1. GeSi3O8 (Immm): PET-MAD-S 1.6 (machine-learned potential) cell volume 196.0 Å³, number of formula units Z 2